DFT results

According to r²SCAN, RhCoMnHf (F-43m, #216) (remark: another spin order may be lower) has a total spin moment per formula unit of 5.07 μB.
At the r²SCAN+rVV10 level, GaNiTiLi (F-43m, #216) shows a magnetic moment of 0.00 μB/formula unit.
According to PBE, BiTa (P-3m1, #164) has a magnetic moment per formula unit of 0.00 μB.
According to r²SCAN+U, NpInK2Br6 (P21/c, #14) has a magnetic moment of 4.0 μB/formula unit.
At the PBEsol+SOC level, NiCo (P-6m2, #187) shows a total spin moment per formula unit of 2.32 μB.
According to LDA, Cu4AuU (F-43m, #216) (remark: other calculations of this phase find no net moment) has a total spin moment of 1.21 μB per formula unit.
At the r²SCAN level, AlCuCs2F6 (Fm-3m, #225) shows a net magnetic moment per formula unit of 0.00 μB.
At the r²SCAN level, SnTi5N2 (Cmmm, #65) shows a magnetic moment per formula unit of 0.00 μB.
According to r²SCAN, Fe3Co (P4/mmm) has a total magnetic moment of 9.77 μB per formula unit.
According to r²SCAN+U, Li2MoO4 (Fd-3m) has a total magnetic moment of 0.00 μB/formula unit.
At the BEEF-vdW level, Al2NiCo4Ru (R-3m, #166) (remark: another spin order may be lower) shows a total spin moment of 7.09 μB per formula unit.
According to r²SCAN, Gd3Se2F4 (I4/mmm, #139) (remark: doubtful: the run may have ended in a false, metastable or unconverged electronic or spin state; another spin order may be lower) has a magnetic moment of 20.57 μB per formula unit.